Simulation summary

Task: estimate the r2SCAN shifted to the HSE06 gap result for cadmium metavanadate (space group #12).
Answer: static index of refraction (electronic only) 2.10, ε_inf 4.42, real part of the complex refractive index at 589 nm 2.18, birefringence Δn at long wavelengths 0.132, optical birefringence at 589 nm 0.135 and Abbe no. 20

Q: What does r²SCAN give for a (10-11)-oriented surface of η-Fe5Si3?
A: The WF is 4.54 eV.

Q: What does r²SCAN give for Ti5Si2Sb2 (space group #64)?
A: The C44 is 51.3 GPa, the C55 is 71.3 GPa and the C66 is 21.0 GPa.

Q: What does GGA-PBEsol give for Na2InAlSe4 (space group #82)?
A: The calculated bandgap is 1.91 eV.

Task: estimate the r²SCAN result for a (001)-oriented surface of MgNi4As2 (space group #136) (slab thickness = 7.3 Å).
Answer: WF 4.72 eV

Q: What does GGA-PBEsol give for epsilon-Cu3Sn (space group Pmmn)?
A: The E_f is -0.02 eV per atom.
Measurements on Cu3Sn (Pmmn) find a formation enthalpy of -32.8 kJ/mol (orthorhombic Cu3Ti type).

Q: What does r²SCAN give for NbRuPt (space group #63)?
A: The Nb-4d N(EF) per eV per Nb atom is 0.93, the Ru-4d N(EF) per eV per Ru atom is 0.98 and the Pt-5d N(EF) per eV per Pt atom is 0.41.

Q: What does r2SCAN+rVV10 give for C14H18BrNO3S (space group #2)?
A: The energy above the convex hull is 250 meV atom⁻¹, the crystal binding energy relative to isolated atoms is 4.58 eV per atom and the crystal density is 1.70 g/cm³.

Task: estimate the HSE result for Cu2AsS3 (space group #9).
Answer: calculated bandgap 0.00 eV

Task: estimate the r²SCAN result for Sc2CoCuGa4 (space group #38).
Answer: Sc-3d N(EF) per eV per Sc atom 0.58, Co-3d N(EF) per eV per Co atom 0.79, Cu-3d N(EF) per eV per Cu atom 0.070, Ga-4s N(EF) per eV per Ga atom 0.019 and Ga-4p N(EF) per eV per Ga atom 0.21

Task: estimate the r2SCAN+rVV10 result for In2HfI2Br4 (space group #12).
Answer: CB effective mass me* at 11° from the a* direction 1.0 m_0, electron effective mass along the b axis 2.1 m_0 and electron effective mass at 11° from the c axis 2.6 m_0

Q: What does r²SCAN give for InRhF6 (space group #148) (at T = 300 K)?
A: The lattice heat conductivity is 8.4 W/(m K), the lattice thermal conductivity κl in the absence of isotopic disorder is 8.4 W/(m K), the lattice thermal conductivity at a grain size of 100 nm is 5.9 W/(m K), the lattice thermal diffusivity is 3.2 mm²/s, the CV is 2.61 MJ/(m³ K) and the Cv-weighted anharmonic phonon linewidth as % of frequency is 2.8.

Task: estimate the r²SCAN result for Nb7P4 (space group #12).
Answer: perceptual lightness L* 79, a* (CIELAB colour) 0.00, CIELAB b* 2 and C* (CIELAB color) 2

Task: estimate the r²SCAN result for Fe2Co2Ni5 (space group #12).
Answer: mean atomic volume 10.9 A^3/atom

Task: estimate the r²SCAN result for MoRu3 (space group #44).
Answer: occupation n_4d per Mo atom 5.1, occupied Mo 4d band center relative to the Fermi level -2.96 eV, occupation n_4d per Ru atom 7.2 and occupied Ru 4d band center relative to the Fermi level -3.03 eV

Task: estimate the HSE result for a (110)-oriented surface of europium aluminum borate (space group #5) (outermost layer O, subsurface O and Al, from the bulk band edges).
Answer: surface ionization potential (IP) 9.56 eV

Task: estimate the r2SCAN+U result for KNiAl2(PO4)3·2H2O (space group #15) (at T = 300 K).
Answer: intragrain lattice thermal conductivity along b for a grain size of 100 nm 1.6 W/(m K) and lattice thermal conductivity κL of an individual 100 nm crystallite along the c axis 2.0 W/(m K)

Task: estimate the r2SCAN+U result for FeTe2O5 (space group #33).
Answer: electron DOS effective mass 1.5 m_0, electron effective density of states (Nc) at 300 K 4.8e+19 per cm³, E(next same-spin CB) − E(lowest CB) 0.26 eV, hole mass 47 m_0, valence-band density-of-states effective mass 21 m_0 and effective valence band density of states (300 K) 2.4e+21 per cm³

Task: estimate the r²SCAN result for the (010) surface of orthorhombic MgSiN2 (space group Pna21).
Answer: surface formation energy 2.16 J/m2

Q: What does Boltzmann equation in PET-MAD, on a structure that the potential relaxed and DFT didn't, with Al's mass set to 69.7 give for Fe2VAl (space group #225) (temperature: 300, mass of: Al, mass: 69.7)?
A: The off-diagonal share of the phonon thermal conductivity at 300 K (BTE, machine-learned force field, mass of one atomic species changed) is 0.00 %, the Γ_4ph/Γ_total of heat-carrying modes (300 K, MLIP-based BTE, modified mass for one element) is 12.0 %, the phonon mean free path at 50% cumulative lattice thermal conductivity at 300 K (BTE, machine-learning potential, one element's mass changed) is 53.2 nm, the a-axis phonon thermal conductivity κph at T = 300 K (Boltzmann transport, machine-learned force field, one element's mass artificially changed) is 58.96 W/(m K), the κL along b at 300 K (BTE, MLIP, one element's mass modified) is 58.96 W/(m K) and the phonon thermal conductivity in the c direction at 300 K from the Boltzmann transport equation using a machine-learned interatomic potential, with one element's mass altered is 58.96 W/(m K).

Q: What does r²SCAN give for delafossite AgScO2 (space group R-3m) (at 300 K)?
A: The lattice heat conductivity is 24 W/(m K), the lattice thermal conductivity κl in the absence of isotopic disorder is 24 W/(m K), the lattice thermal conductivity at a grain size of 100 nm is 15 W/(m K), the lattice thermal diffusivity is 10 mm²/s, the CV is 2.42 MJ/(m³ K) and the Cv-weighted anharmonic phonon linewidth as % of frequency is 3.6.

Task: estimate the r²SCAN result for Cd2Os(CN)6 (space group P-31m).
Answer: Cd-site Vzz 0.93 ×10²¹ V/m², asymmetry parameter η of the Cd EFG tensor 0.00, N-site Vzz -5.09 ×10²¹ V/m² and asymmetry parameter η of the N EFG tensor 0.16

Task: estimate the r²SCAN result for Ti3InB4 (space group #187).
Answer: mass of Al taken up in step 1 relative to initial sample mass 10.7 %

Q: What does r2SCAN+U give for BaScCr2O8 (space group P-3m1)?
A: The ωp is 0.81 eV, the square root of the mean-square Fermi velocity is 0.96 ×10⁵ m/s, the bulk resistivity × electron mean free path is 80.4 ×10⁻¹⁶ Ω m², the ħω_p,min is 0.33 eV, the maximum plasma energy ħω_p is 0.97 eV and the ρλ along the most favorable axis is 58.3 ×10⁻¹⁶ Ω m².

Task: estimate the HSE result for O substituting for As in sodium arsenide (space group #194).
Answer: charge-state transition level (0/+) referenced to the VBM 0.74 eV and charge-state transition level (0/+) under the CBM 0.00 eV

Task: estimate the r2SCAN + SOC result for electrons in Ba8In8O19 (space group #8).
Answer: 600 K Seebeck coefficient when doped to 1e+18 carriers per cubic centimeter -508 uV/K, 600 K Seebeck coefficient when doped to 1e+19 carriers per cubic centimeter -312 uV/K, 600 K Seebeck coefficient when doped to 1e+20 carriers per cubic centimeter -135 uV/K and 600 K Seebeck coefficient when doped to 1e+21 carriers per cubic centimeter -19 uV/K

Task: estimate the r²SCAN result for Ti2Cr2CN3 (space group #35) (+0.5% strain applied along the [001] axis).
Answer: mean atomic volume 9.4 A^3/atom

Task: estimate the rVV10 result for HfPtSSe3 (space group #156) (under biaxial strain of +4.5% in the (0001) plane).
Answer: lowest q = 0 optical phonon frequency ν_opt (minus sign if imaginary) 24.59 cm⁻¹

Q: What does r2SCAN+rVV10 give for amorphous Sb24As17Se51Te8 (remark: a learned potential made the glass)?
A: The mass per unit volume is 5.026 g/cm³, the Young modulus is 17.849 GPa, the average CN is 2.517, the average bond length d_avg is 2.594 Å and the formation energy E_f is -0.102 eV per atom.

Q: What does r2SCAN+rVV10 with HSE06 band edges give for Se substituting for Cl in tetragonal bismuth oxychloride?
A: The charge-state transition level (−/0) referenced to the VBM is 1.39 eV and the charge-state transition level (−/0) under the CBM is 2.19 eV.

Q: What does r²SCAN give for Sr2Ag3AuAl4 (space group #115)?
A: The calculated SOC-corrected band gap is 0.00 eV.

Task: estimate the r²SCAN result for a (001)-oriented surface of YCuOTe (space group #129) (outermost layer half a layer of Cu, subsurface Te, from the bulk band edges).
Answer: surface ionization potential (IP) 4.78 eV